Simulation summary

formula & space group & theory & remark & result \\
\hline
MnGaIr2O5F3 & Pmn21 & r2SCAN meta-GGA & the magnetic order is undecided & magnetic moment per formula unit 0.00 μB \\
orthorhombic Cu$_3$FePd$_3$Pt & Pmm2, No. 25 & GAM & another spin order may be lower & total spin moment 4.12 μB per formula unit \\
tetragonal Hf$_2$Sb$_2$Si$_2$Tl & I4/mmm, No. 139 & r2SCAN meta-GGA & - & total magnetic moment 0.00 μB per formula unit \\
tetragonal IrNa$_4$O$_4$ & I4/m, No. 87 & r2SCAN meta-GGA & - & total magnetic moment per formula unit 0.00 Bohr magnetons \\
monoclinic IO$_4$PPb$_2$ & P2$_1$/c, No. 14 & r2SCAN meta-GGA & - & total magnetic moment per formula unit 0.00 Bohr magnetons \\
cubic Co$_3$Ge & Pm$\bar{3}$m, No. 221 & r2SCAN meta-GGA & - & net magnetic moment 4.81 μB/formula unit \\
triclinic KMn$_3$O$_{12}$V$_4$ & P1, No. 1 & PBE+U & another spin order may be lower & total magnetic moment 18.0 μB per formula unit \\
rhombohedral Co$_2$Fe$_2$Ga & R$\bar{3}$m, No. 166 & HSE06 hybrid DFT & - & magnetic moment 9.12 μB/formula unit \\
tetragonal Bi$_2$MgNi$_2$Ti & I$\bar{4}$2d, No. 122 & r2SCAN meta-GGA & - & magnetic moment 0.00 μB per formula unit \\
orthorhombic In$_2$MgTe$_3$ & Immm, No. 71 & DFT (PBEsol) & - & net magnetic moment 0.00 μB/formula unit \\
orthorhombic AlGaN$_2$ & Pna2$_1$, No. 33 & HSE06 hybrid DFT & - & total magnetic moment per formula unit 0.00 μB \\
hexagonal LuNi$_5$ & P6/mmm, No. 191 & DFT (PBEsol) & - & total magnetic moment per formula unit 1.14 μB \\
ε-tantalum mononitride & P$\bar{6}$2m, No. 189 & revTPSS & - & magnetic moment per formula unit 0.00 μB \\
monoclinic CoGaMo$_4$S$_3$Se$_5$ & Cm, No. 8 & TASK & another spin order may be lower & net magnetic moment 2.00 μB per formula unit \\
monoclinic LiO$_6$Si$_2$V & C2/c, No. 15 & r²SCAN+U & - & total spin moment 0.00 μB/formula unit \\
monoclinic Fe$_5$Ni$_2$ & C2/m, No. 12 & DFT (PBEsol) & - & total magnetic moment 13.77 μB/formula unit \\